At the DFT (r2SCAN) level, La₁₂In₃Al (#123) shows a density of 6.55 g/cm³.

At the r²SCAN + SOC level, n-type carriers in Bi₂Ge₃Te₆ (#160) (remark: The undoped crystal's own electrons and holes change the coefficient by 10 μV/K or more up to 10²⁰ per cm³ at 300 K, up to 10²⁰ at 600 K and up to 10²¹ at 900 K, and the second set's often at heavier doping and lower temperature too. Those values hang on the overlap, and on giving electrons and holes the same relaxation time. r2SCAN can close a real gap. HSE06 gives these bands no gap) shows a Seebeck coefficient at 600 K (doping 1e+18 per cm³) of -19 μV/K, a Seebeck coefficient at 600 K (doping 1e+19 per cm³) of -22 μV/K, a Seebeck coefficient at 600 K (doping 1e+20 per cm³) of -51 μV/K and a Seebeck coefficient at 600 K (doping 1e+21 per cm³) of -61 μV/K.

According to r²SCAN+U, Cu₅SnO₄(BO₃)₂ (#14) has a mean Bader charge (Cu) of 1.24 e, a mean Bader charge (Sn) of 2.57 e, a mean Bader charge (B) of 2.41 e and a mean Bader charge (O) of -1.36 e.

At the DFT (PBEsol) level, In incorporated on the Cd sublattice (In_Cd) in CdSnZn₂Te₄ (#82) (1 in 4) (remark: doubtful) shows a net spin moment of the cell of 0.499 μB and a largest spin moment on one atom of 0.115 μB.

According to DFT (r2SCAN), AuRhS₂ (#166) (at 300 K) has a cubic forces at classical thermal displacements percent of harmonic of 14, a four phonon percent of heat carrying phonons scattering of 22 and a tunnelling percent of conductivity of 0.00.

According to DFT (LDA), Cu₅Ge (#65) has a density of states within about 0.2 eV of the Fermi level of 0.307 states/eV per atom.

According to r²SCAN+rVV10, Cs₃AcPu₂Se₆ (#12) has an electrons per atom (filled shells, Cs 5p) of 6.0, a band centre from the valence band top (filled shells, Cs 5p) of -8.95 eV, an electrons per atom (filled shells, Ac 6d) of 1.8, an electrons per atom (filled shells, Ac 5f) of 0.4, a band centre from the valence band top (filled shells, Ac 5f) of -2.30 eV and an electrons per atom (filled shells, Pu 6d) of 2.0.

At the DFT (r2SCAN) level, a self-trapped hole in RbZnBe3F9 (P-6c2) shows a trapping energy of 1.62 eV, a level above valence band of 3.43 eV, a distortion energy of 1.81 eV and a hopping barrier of 0.59 eV.

At the AM05 level, Sn incorporated on the Al sublattice (Sn_Al) (site 1 of 3) in AgAl₅ (#123) (1 in 20) (remark: doubtful) shows a density of states within about 0.4 eV of the Fermi level of 0.354 states/eV per atom.

At the DFT (PBEsol) level, ScAgCd₂ (#225) (-0.8% biaxial strain in the (111) plane) (remark: without LO-TO splitting) shows a highest zone-center phonon of 220 cm-1.

At the DFT (r2SCAN) level, Ca2MgAu4Sn3 (P-4m2) shows a nearest neighbours (Au–Sn) of 2.64 Å, a nearest neighbours (Mg–Au) of 2.74 Å and a nearest neighbours (Ca–Sn) of 3.40 Å.

At the r²SCAN + SOC level, n-type carriers in SrYCuSe₂S (#63) shows a Seebeck coefficient at 900 K (doping 1e+18 per cm³) of -576 μV/K, a Seebeck coefficient at 900 K (doping 1e+19 per cm³) of -379 μV/K, a Seebeck coefficient at 900 K (doping 1e+20 per cm³) of -192 μV/K and a Seebeck coefficient at 900 K (doping 1e+21 per cm³) of -63 μV/K.